{"formula": "BaPuCl4", "sg": "C2/c", "xc": "r²SCAN+U", "unit cell volume [Å³]": 710.9, "number of formula units Z": 4, "volume per atom [Å³]": 29.62}